Simulation summary

| compound | space group | functional | remark | result |
|---|---|---|---|---|
| CuMgNiCoSe4 | P6_3/mmc, #194 | r2SCAN+rVV10 | - | unit cell volume 605.8 Å³; number of formula units Z 4; volume per atom 18.93 Å³ |
| TiNi2Si6 | P-3m1, #164 | PBEsol | - | unit cell volume (Z = 1) 125.8 Å³ |
| Ba3HfTi2O9 | P-3m1, #164 | r²SCAN | - | unit cell volume 199.5 Å³; number of formula units Z 1; volume per atom 13.30 Å³ |
| TiO2 | P3221 | PET-OMAD-S (machine-learned potential) | - | unit cell volume (9 atoms) 176.4 Å³ |
| La4Cs4Se3STe4 | R3m, #160 | r²SCAN | - | unit cell volume (hexagonal axes) 1897 Å³; number of formula units Z 3 |
| Ge2BiSbS5 | R3m, #160 | LDA | - | unit cell volume (hexagonal axes, Z = 3) 587.3 Å³ |
| Mg4SSeTe2 | P-42m, #111 | SCAN | - | unit cell volume 228.3 Å³; number of atoms in the cell 8 |
| TaRuN2 | P-6m2, #187 | rev-vdW-DF2 | - | unit cell volume (Z = 1) 42.33 Å³ |
| BaCuSnTe4 | I-4, #82 | PET-OMat-S (machine-learned potential) | - | unit cell volume (Z = 2) 473.8 Å³ |
| elemental tin | Cmcm, #63 | PBE | - | unit cell volume (24 atoms) 952.6 Å³ |
| MnCu4C2S2 | P1, #1 | r2SCAN+rVV10 | - | unit cell volume 1034 Å³; number of formula units Z 8 |
| Y3Co3Ge | Cmcm, #63 | HSE06 | doubtful: it relaxed to a cell whose proportions differ from the given one's by over 8% | unit cell volume 511.2 Å³; number of atoms in the cell 28 |